Simulation summary

## tetragonal Sc2ZnSb4 in P-4m2, +1.6% biaxial strain in the (001) plane, other dimensions held
r2SCAN results
average in-plane stress (tensile positive): 2.644 GPa